DFT results

## amorphous Y2O3, Be on Y's site
HSE06 hybrid DFT results
remark: this method missed its lab check; a learned potential made the glass
site-to-site standard deviation of the vertical transition level (0 → -1) relative to the valence band maximum: 0.30 eV

## TlPbSbCl₆ (P3̄1c)
r2SCAN+rVV10 results
hole effective mass m_h* in the (001) plane: 0.87 m_0
hole effective mass along c: 0.77 m_0

## Ba₄Nb₂WO₁₂ (barium niobium tungsten oxide) (R3m), holes
HSE06 with spin–orbit coupling results
remark: The holes are so heavy that they may hop rather than move in bands, which the calculation assumes
S at carrier concentration 1e+18 cm⁻³ and T = 300 K: 790 uV/K
S at carrier concentration 1e+19 cm⁻³ and T = 300 K: 592 uV/K
S at carrier concentration 1e+20 cm⁻³ and T = 300 K: 394 uV/K
S at carrier concentration 1e+21 cm⁻³ and T = 300 K: 196 uV/K

## Se₂Br₂ (P2₁/c)
HSE06 hybrid DFT results
calculated minimum vertical gap between the valence and conduction bands: 2.76 eV
calculated band gap including spin-orbit coupling: 2.49 eV

## PdSO₄ (Cc)
r2SCAN+rVV10 results
modulus of elasticity in shear: 26.0 GPa
elastic modulus (E): 62.6 GPa
Poisson's ratio: 0.21
density: 4.15 g/cm3
bulk modulus: 23.9 GPa
universal elastic anisotropy index: 19

## intermetallic Hf₂Mn₃Co (R3̄m)
r2SCAN meta-GGA results
modulus of elasticity in shear: 87.3 GPa
elastic modulus (E): 211 GPa
Poisson's ratio: 0.21
density: 10.5 g/cm3
bulk modulus: 120 GPa
universal elastic anisotropy index: 0.13

## Y2CoIr3P4 (P-4m2)
r2SCAN meta-GGA results
modulus of elasticity in shear: 64.3 GPa
elastic modulus (E): 173 GPa
Poisson's ratio: 0.34
density: 9.85 g/cm3
bulk modulus: 182 GPa
universal elastic anisotropy index: 0.19

## C₂₂H₁₈N₄O₂S₂ (P1̄)
r2SCAN with spin–orbit coupling results
SOC-induced valence-band spin splitting: 0.00 meV
valence-band spin-splitting coefficient α: 0.00 eV Å
conduction band spin-splitting energy: 0.00 meV
coefficient α of the linear-in-k spin splitting in the conduction band: 0.00 eV Å

## Sc₆AsSe₅ (C2/m)
r2SCAN with the coupling to phonons results
r2SCAN Sommerfeld coefficient: 19.86 mJ/(mol K²)

## HfV3SiC2 (Cmcm)
MACE-MPA-0 (machine-learned potential) results
E_form: -0.59 eV/atom

## Ti₅Mo₅Ge₃Si₃ (Cm), Hf substitutional on Ti (HfTi) (next to 2 Ge, 2 Mo, 3 Si and 4 Ti), substituted fraction x = 1/10
GGA-PBEsol results
density of states within about 0.4 eV of the Fermi energy: 0.571 states/eV per atom

## BaZnOSe (Cmcm)
r2SCAN meta-GGA results
ν of the strongest IR band: 483 cm⁻¹
integrated IR intensity (strongest peak): 428 km/mol
IR intensity summed over all modes: 1829 km/mol
highest polar LO phonon frequency: 625 cm⁻¹

## intermetallic Zr₂AuIn (I4/mmm)
r2SCAN meta-GGA results
Zr-projected spin moment magnitude from a calculation with spin-orbit coupling: 0.28 μ_B

## zinc-blende SiC, C monovacancy (VC)
HSE06 hybrid DFT results
double donor level (2+/+) above E_v: 1.75 eV
double donor level (2+/+) below E_c: 0.47 eV
donor level (+/0) above E_v: 1.82 eV
donor level (+/0) below E_c: 0.41 eV

## a-Si₃₆.₃₆N₁₈.₁₈O₄₅.₄₅ (at.%), electrons trapped by the film itself, mean across sites
HSE06 hybrid DFT results
remark: this method missed its lab check in oxides; a learned potential made the glass; HSE06 spreads holes too much in silica
vertical charge transition level above the VBM, charge -1 to 0: 1.94 eV
energy separation from the vertical -1 → 0 level up to the conduction band edge: 3.51 eV
vertical charge transition level above the VBM, charge -2 to -1: 2.16 eV
energy separation from the vertical -2 → -1 level up to the conduction band edge: 3.21 eV

## ZnB4O7 (Cmcm)
r2SCAN meta-GGA results
modulus of elasticity in shear: 137 GPa
elastic modulus (E): 346 GPa
Poisson's ratio: 0.26
density: 4.05 g/cm3
bulk modulus: 236 GPa
universal elastic anisotropy index: 0.15

## Zr₃SnN₂ (zirconium tin nitride) (P6₃/mmc)
r2SCAN meta-GGA results
density: 7.54 g/cm3
E_compound − E_competing phases: 41 meV atom⁻¹
crystal binding energy relative to isolated atoms: 6.43 eV/atom
DOS at E_F: 0.29 per eV per atom

## intermetallic YSn₃ (I4/mmm)
r2SCAN meta-GGA results
smallest tin–tin separation d_min: 3.14 Å
shortest Y–Sn bond length: 3.14 Å

## intermetallic Pd₃PtBi₂ (Immm)
r2SCAN meta-GGA results
atomic volume: 19.2 A^3/atom

## MgTi₂CoIr₂Ga₂ (P4̄m2)
r2SCAN meta-GGA results
electric field gradient (EFG) V_zz at gallium nuclei: 0.22 ×10²¹ V/m²
size of the Ga NMR quadrupolar coupling C_Q: 0.914 MHz
Ga NQR frequency ν_NQR (highest line): 0.473 MHz

## LaCo₂B₂ (lanthanum cobalt boride) (I4/mmm), (001) slab, top layer half a plane of La, then B
r2SCAN meta-GGA results
E_surf: 1.59 J/m2

## hexagonal-diamond Ge (P63/mmc), +2% uniaxial strain along [1-100], other dimensions held
optB88-vdW results
strain energy: 3.396 meV atom⁻¹
uniaxial stress (+ tensile, − compressive): 2.265 GPa

## intermetallic Pt₂AlSn (P2₁/m)
r2SCAN meta-GGA results
D(E_F): 0.31 per eV per atom

## Hf₂ZrSeTe₅ (P3m1)
rev-vdW-DF2 results
density of states within about 0.2 eV of the Fermi energy: 0.280 states/eV per atom